First-principles data

Ga₆PAs₅ (P3m1), neutral As monovacancy (site 3 of 5), 36-atom supercell, elemental reference states / SevenNet-l3i5+D3(BJ) (machine-learned potential) / formation energy E_f: 2.62 eV